Calculated properties

With r2SCAN+rVV10, we obtain for Cs3TeSe (P-6) an elastic shear modulus of 6.2 GPa, a Young's modulus of elasticity of 16.2 GPa, a transverse contraction ratio of 0.31, a volumetric mass density of 4.29 g/cm^3, a bulk modulus −V(∂P/∂V) of 14.4 GPa and an AU of 0.41.
Calculations on La2Gd2Cu2MnO10 (P21/c) with r2SCAN+U yield an elastic shear modulus of 65 GPa and a Young's modulus of elasticity of 171 GPa.
With r²SCAN, we obtain for AlTiSi2C3N (P3m1) an elastic shear modulus of 163 GPa and a Young's modulus of elasticity of 394 GPa.
Calculations on In2Fe4NaSbO12 (Pmma) with r2SCAN+U yield an elastic shear modulus of 71 GPa and a Young's modulus of elasticity of 187 GPa.
Calculations on Ir4BeGa3 (P4/mmm) with r²SCAN yield an elastic shear modulus of 105 GPa and a Young's modulus of elasticity of 277 GPa.
Calculations on platinum gallium germanide (Pt7GaGe2) (I4/mmm) with r²SCAN yield an elastic shear modulus of 54.9 GPa, a Young's modulus of elasticity of 152 GPa, a transverse contraction ratio of 0.38, a volumetric mass density of 16.5 g/cm^3, a bulk modulus −V(∂P/∂V) of 212 GPa and an AU of 0.76.
With r²SCAN, we obtain for TbFe4Al8 intermetallic (I4/mmm) an elastic shear modulus of 89 GPa and a Young's modulus of elasticity of 214 GPa.
With r²SCAN, we obtain for Ba7In(BO3)6 (R-3) an elastic shear modulus of 27.4 GPa, a Young's modulus of elasticity of 72.1 GPa, a transverse contraction ratio of 0.31, a volumetric mass density of 4.93 g/cm^3, a bulk modulus −V(∂P/∂V) of 62.0 GPa and an AU of 0.37.